Computed values

Calculations on monoclinic Ba3PtIn in C2/m with DFT-r2SCAN yield a Ba–Pt nearest-neighbor distance of 3.11 Å and a Ba–In nearest-neighbor distance of 3.55 Å. Calculations on a disordered solid solution of AgAlSe0.208S1.792 in I-42d with DFT-HSE06 yield a calculated fundamental gap including spin–orbit effects of 2.97 eV and a calculated bowing parameter b of the energy gap of 0.93 eV.